Computed values

r2SCAN+rVV10 run on P-4m2 AlGaAs2(001) [zincblende (100)] on P21/c ZnAs2(100) finished: ideal work of separation = 0.67 J m-2, d_min (film–substrate) = 2.43 Å, interface dipole barrier = 0.50 eV
r²SCAN run on PdHf8As4Te8 (R-3m) finished: cell volume per atom = 24.9 Å^3/atom